formula	symmetry	experimental value	method	result
orthorhombic YScO3 (yttrium scandate)	No. 62	-	r2SCANh	E_f -3.9 eV atom⁻¹
orthorhombic Ag2S (silver sulphide)	No. 63	Ag2S (P21/c): electron mass = 0.2 m_e (300 K)	r²SCAN	electron band mass 0.50 m0
orthorhombic Cu1 S2 Y1	No. 19	-	HSE	computed band gap 2.1 eV
fluorite-type lutetium dihydride	-	-	PET-OMAD-S (machine-learned potential)	B0 109 GPa